Computed values

According to r²SCAN+D4, LiGa3GeBiSb (P3m1) has a volume of the conventional unit cell of 170.8 Å³ and a number of formula units Z of 1.

According to r2SCAN, ZrRuZn₁₁ (C2/m, No. 12) has a unit cell volume (26 atoms) of 382.2 Å³.

According to r²SCAN+SOC, orthorhombic ZnSiN2 (Pna21) has a conventional cell volume (Z = 4) of 164.4 Å³.

At the PBE level, NbTiCSi (P4/mmm, No. 123) shows a volume of the unit cell (Z = 1) of 54.79 Å³ and a volume per atom of 13.70 Å³.

At the r2SCAN level, WTa (Cmm2, No. 35) shows a cell volume of 270.0 Å³ and a number of atoms in the cell of 16.

At the r2SCAN level, hcp Tc (P63/mmc) shows a cell volume (2 atoms) of 28.44 Å³.

At the r²SCAN+U level, Au₄WO₅ (I4̄, No. 82) shows a volume of the unit cell (Z = 2) of 385.0 Å³.

At the PET-MAD-S 1.6 (machine-learned potential) level, Cd₆Zn₂Se₅Te₃ (P3m1, No. 156) shows a cell volume V of 472.6 Å³ and a number of formula units Z of 1.

According to r2SCAN, PdPt4S5 (Cccm) has a unit cell volume of 748.0 Å³, a number of atoms in the cell of 40 and a volume per atom of 18.70 Å³.

According to r2SCAN, BaInVF₆ (P312, No. 149) has a unit cell volume (9 atoms) of 172.0 Å³.

According to r2SCAN, Fe₃CoB₄ (Pm, No. 6) has a unit cell volume of 63.76 Å³ and a number of formula units Z of 1.

According to HSE06, Sn₂Cd₄Se₃Te₃ (Cm, No. 8) has a volume of the unit cell of 792.1 Å³ and a number of formula units Z of 2.